When Co(VO)2(PO4)2 [P21/c] is calculated with r2SCAN+U, the magnetization M is 0.00 μB/atom.
When a substitutional samarium impurity at the copper site in copper molybdenum selenide Cu$_2$MoSe$_4$ [P$\bar{4}$2m] is calculated with hybrid DFT (HSE06) (remark: further charges may be stable; 4f levels left out), the transition level ε(+2/+1) measured from the VBM is 0.41 eV and the transition level ε(+2/+1) measured down from the CBM is 0.95 eV.
When Cr₉Ga₃BaO₁₉ [#186] is calculated with r2SCAN+U, the formation enthalpy is -2.41 eV/atom.
We ran DFT (r2SCAN) on Pt₄HfScGe₂ [#38] and found that its bulk resistivity times mean free path along the axis where the product is largest is 83.9 ×10⁻¹⁶ Ω m².
We ran DFT (r2SCAN) on Cu₆PdRh [#123] and found that its volume is 12.3 Å3/atom.
We ran SevenNet-0 (machine-learned potential) on GaInNa₂S₄ [#82] (remark: doubtful: it relaxed to a cell whose proportions differ from the given one's by over 8%) and found that its c44 is 16.64 GPa, its maximum phonon frequency at Γ (simulation cell) is 311.6 cm^-1, its VRH Poisson's ratio is 0.358, its polycrystalline longitudinal sound velocity is 3.938 km s⁻¹, its vt (polycrystal) is 1.854 km s⁻¹ and its Debye temperature from elastic constants is 211.2 K.
We ran DFT (r2SCAN) on Ir₃HfSc₂Ge₃ [#38] and found that its volume-normalised absorption cross-section of a small spherical particle in water over 400–700 nm is 13 μm²/μm³ and its volume-normalised absorption cross-section of a small spherical particle in water over 700–1350 nm is 5.2 μm²/μm³.
We ran DFT (r2SCAN) on MgCu₂K₃F₉ [#123] and found that its single-crystal elastic constant C11 is 138 GPa, its single-crystal elastic constant C12 is 58.2 GPa, its single-crystal elastic constant C13 is 58.6 GPa, its single-crystal elastic constant C33 is 136 GPa, its single-crystal elastic constant C44 is 40.5 GPa and its single-crystal elastic constant C66 is 41.5 GPa.